DFT results

Rb2Cd(SeO3)2 (R-3m), N on O's site by r²SCAN with HSE06 band edges => zero-phonon line energy E_ZPL for capture of an electron by the defect with charge 0 3.10 eV, relaxation energy for electron capture in charge state 0 0.91 eV, average phonon energy for electron capture in charge state 0 55 meV, S (Huang–Rhys, lower bound) for e⁻ capture at q = 0 16.5, classical barrier height E_b for radiationless electron capture at defect charge 0 1.32 eV, emission peak energy for radiative electron capture in charge state 0 2.19 eV